| crystal | space group | functional | result |
|---|---|---|---|
| NiPdAu4Sn8 | C2/m | r2SCAN | volume of the conventional unit cell (Z = 2) 631.2 Å³ |
| Mo2Se8TiW | P-6m2, #187 | GFN1-xTB (tight binding) | volume of the conventional unit cell 234.1 Å³; number of atoms in the cell 12 |
| GeTe2 | P21/c | r2SCAN+rVV10 | volume of the conventional unit cell 1723 Å³; number of atoms in the cell 48 |
| Mg3Ir4Al | Im-3m | PBEsol | volume of the conventional unit cell 227.2 Å³; number of formula units Z 2 |
| Cu4Sn | I4/m, #87 | PET-MAD-S 1.6 (machine-learned potential) | volume of the conventional unit cell (10 atoms) 135.5 Å³ |
| AlCsH4 | F-43m, #216 | HSE06 | volume of the conventional unit cell 522.2 Å³; number of atoms in the cell 24 |
| HfO6Sr2Zr | I4/m, #87 | MACE-MPA-0 (machine-learned potential) | volume of the conventional unit cell 283.6 Å³; number of formula units Z 2 |
| C40 CrSi2 | P6222, #180 | SCAN | volume of the conventional unit cell 103.9 Å³; number of atoms in the cell 9 |
| AlFeN2V6 | Amm2, #38 | SG4 | volume of the conventional unit cell (Z = 2) 225.2 Å³ |
| Cs2HgFeBr6 | I4/mmm | r2SCAN+U+rVV10 | volume of the conventional unit cell 675.2 Å³; number of formula units Z 2 |
| Nb6PtRh | P4/mmm, #123 | r2SCAN | volume of the conventional unit cell (Z = 1) 137.2 Å³ |
| Ta2NbP3 | P-3m1 | PBEsol | volume of the conventional unit cell (Z = 1) 94.67 Å³ |
| BiPd6Ta | P4/mmm, #123 | SevenNet-0 (machine-learned potential) | volume of the conventional unit cell (8 atoms) 135.8 Å³; volume per atom 16.98 Å³ |
| CdO7Zn6 | R3m, #160 | PBEsol | volume of the conventional unit cell (hexagonal axes) 517.7 Å³; number of atoms in the cell 42 |
| Ru5Ni2 | R-3m | r2SCAN | volume of the conventional unit cell (hexagonal axes) 269.8 Å³; number of formula units Z 3 |
| HgMg3Te8Zn4 | P3m1, #156 | r2SCAN | volume of the conventional unit cell 501.6 Å³; number of formula units Z 1; volume per atom 31.35 Å³ |
| BaOSZn | Cmcm, #63 | r2SCAN | volume of the conventional unit cell (Z = 4) 312.5 Å³ |
| O2Pt | I41/amd, #141 | HSE06+D3 | volume of the conventional unit cell (12 atoms) 142.6 Å³ |
| AlBiTeZn | Cm, #8 | PBEsol | volume of the conventional unit cell 239.6 Å³; number of atoms in the cell 8 |
| Ca2MgSe3 | P-3m1, #164 | SCAN+rVV10 | volume of the conventional unit cell 143.9 Å³; number of atoms in the cell 6 |
| I6ScW | Fm-3m, #225 | r2SCAN+rVV10 | volume of the conventional unit cell 1429 Å³; number of formula units Z 4 |
| BaZn | P4/mmm, #123 | r2SCAN | volume of the conventional unit cell (2 atoms) 68.00 Å³ |
| AlLaO6ScY | Pc, #7 | r2SCAN | volume of the conventional unit cell 234.0 Å³; number of atoms in the cell 20 |
| zinc blende SZn | - | SevenNet-0 (machine-learned potential) | volume of the conventional unit cell 162.0 Å³; number of formula units Z 4 |
| Li3Sc3MgCu4Ga4 | R3m | PBEsol | volume of the conventional unit cell (hexagonal axes, Z = 3) 676.4 Å³ |
| Ga4LaSr | P6/mmm, #191 | r2SCAN | volume of the conventional unit cell (Z = 1) 148.7 Å³; volume per atom 24.78 Å³ |
| Bi6Ca5Sr | P2/m, #10 | r2SCAN+rVV10 | volume of the conventional unit cell 373.2 Å³; number of atoms in the cell 12 |
| cubic Br3CsPb | Pm-3m, #221 | LDA | volume of the conventional unit cell 192.3 Å³; number of formula units Z 1 |
| La3RhSe2 | I4/mmm, #139 | PET-MAD-S 1.6 (machine-learned potential) | volume of the conventional unit cell (Z = 2) 332.7 Å³ |
| AlSbP2F2 | P2/m | PBE | volume of the conventional unit cell 118.4 Å³; number of atoms in the cell 6 |
| Au2Ba6HfO10Sc2 | I4/mmm, #139 | r2SCAN | volume of the conventional unit cell 805.1 Å³; number of atoms in the cell 42; volume per atom 19.17 Å³ |
| PdSe2Sn | R-3m, #166 | PBEsol | volume of the conventional unit cell (hexagonal axes) 249.3 Å³; number of atoms in the cell 12; volume per atom 20.78 Å³ |